1. Y6Co2Te (Immm): r2SCAN convex hull distance ΔE_hull 98 meV per atom, energy of cohesion 4.37 eV atom⁻¹, DOS at E_F 0.55 per eV per atom, bare Sommerfeld coefficient 11.61 mJ/(mol K²), mass density 5.54 g/cm^3, heat of formation with spin-orbit effects included -0.316 eV atom⁻¹
2. Ag₆IrBr₁₂ (R3̄, #148): r2SCAN+rVV10 convex hull distance ΔE_hull 23 meV per atom, energy of cohesion 2.69 eV atom⁻¹, DOS at E_F 0.46 per eV per atom, bare Sommerfeld coefficient 20.7 mJ/(mol K²), mass density 5.98 g/cm^3, heat of formation with spin-orbit effects included -0.351 eV atom⁻¹
3. Ge₂SbO₆ (C2/c, #15): r2SCAN convex hull distance ΔE_hull 177 meV per atom, energy of cohesion 4.57 eV atom⁻¹, DOS at E_F 0.09 per eV per atom, bare Sommerfeld coefficient 1.89 mJ/(mol K²), mass density 4.78 g/cm^3, heat of formation with spin-orbit effects included -1.529 eV atom⁻¹
4. TbIr₂B₂ (Fddd, #70): r2SCAN (remark: 4f levels left out) convex hull distance ΔE_hull 0.0 meV per atom, DOS at E_F 0.41 per eV per atom, bare Sommerfeld coefficient 4.85 mJ/(mol K²), mass density 12.88 g/cm^3, heat of formation with spin-orbit effects included -0.838 eV atom⁻¹
5. Ba₂Mg₄InSi₃ (P4̄m2, #115): r2SCAN convex hull distance ΔE_hull 56 meV per atom, energy of cohesion 3.09 eV atom⁻¹, DOS at E_F 0.28 per eV per atom, bare Sommerfeld coefficient 6.5 mJ/(mol K²), mass density 3.75 g/cm^3
6. ThCo₂Sn₂ (P4/nmm, #129): r2SCAN convex hull distance ΔE_hull 89 meV per atom, energy of cohesion 4.64 eV atom⁻¹, DOS at E_F 0.57 per eV per atom, bare Sommerfeld coefficient 6.75 mJ/(mol K²), mass density 9.79 g/cm^3, heat of formation with spin-orbit effects included -0.261 eV atom⁻¹
7. Ba3Au (Cmcm): r2SCAN+rVV10 convex hull distance ΔE_hull 8 meV per atom, energy of cohesion 3.01 eV atom⁻¹, DOS at E_F 0.90 per eV per atom, bare Sommerfeld coefficient 8.48 mJ/(mol K²), mass density 5.45 g/cm^3, heat of formation with spin-orbit effects included -0.390 eV atom⁻¹
8. NbMoCo₆ (P6̄m2, #187): r2SCAN convex hull distance ΔE_hull 87 meV per atom, energy of cohesion 5.00 eV atom⁻¹, DOS at E_F 0.38 per eV per atom, bare Sommerfeld coefficient 7.12 mJ/(mol K²), mass density 9.77 g/cm^3
9. Rb3PaPu2Te6 (C2/m): r2SCAN+rVV10 convex hull distance ΔE_hull 0.0 meV per atom, energy of cohesion 4.03 eV atom⁻¹, DOS at E_F 0.90 per eV per atom, bare Sommerfeld coefficient 25.3 mJ/(mol K²), mass density 6.22 g/cm^3, heat of formation with spin-orbit effects included -1.347 eV atom⁻¹
10. Mg₃WIr₄ (P4/mmm, #123): r2SCAN convex hull distance ΔE_hull 0.0 meV per atom, energy of cohesion 5.62 eV atom⁻¹, DOS at E_F 0.16 per eV per atom, bare Sommerfeld coefficient 3.04 mJ/(mol K²), mass density 14.42 g/cm^3, heat of formation with spin-orbit effects included -0.404 eV atom⁻¹
11. Li₂B₂₄C (P4̄n2, #118): r2SCAN convex hull distance ΔE_hull 14 meV per atom, energy of cohesion 6.02 eV atom⁻¹, DOS at E_F 0.18 per eV per atom, bare Sommerfeld coefficient 11.6 mJ/(mol K²), mass density 2.42 g/cm^3
12. RhHfTe₄ (P2/m, #10): r2SCAN+rVV10 convex hull distance ΔE_hull 103 meV per atom, energy of cohesion 4.38 eV atom⁻¹, DOS at E_F 0.41 per eV per atom, bare Sommerfeld coefficient 5.76 mJ/(mol K²), mass density 7.81 g/cm^3, heat of formation with spin-orbit effects included -0.629 eV atom⁻¹
13. Y₃PdPt₂In₂Sn (Amm2, #38): r2SCAN convex hull distance ΔE_hull 0.0 meV per atom, energy of cohesion 5.08 eV atom⁻¹, DOS at E_F 0.43 per eV per atom, bare Sommerfeld coefficient 9.18 mJ/(mol K²), mass density 9.50 g/cm^3, heat of formation with spin-orbit effects included -1.085 eV atom⁻¹
14. AcHg₂F₈ (I422, #97): r2SCAN convex hull distance ΔE_hull 112 meV per atom, energy of cohesion 3.50 eV atom⁻¹, DOS at E_F 0.83 per eV per atom, bare Sommerfeld coefficient 21.4 mJ/(mol K²), mass density 6.76 g/cm^3, heat of formation with spin-orbit effects included -2.455 eV atom⁻¹
15. La₄YAg₅ (P4/mmm, #123): r2SCAN convex hull distance ΔE_hull 12 meV per atom, energy of cohesion 3.69 eV atom⁻¹, DOS at E_F 0.74 per eV per atom, bare Sommerfeld coefficient 17.4 mJ/(mol K²), mass density 7.29 g/cm^3
16. Sc₃S₄ (Cmmm, #65): r2SCAN convex hull distance ΔE_hull 6 meV per atom, energy of cohesion 5.63 eV atom⁻¹, DOS at E_F 0.26 per eV per atom, bare Sommerfeld coefficient 4.27 mJ/(mol K²), mass density 3.13 g/cm^3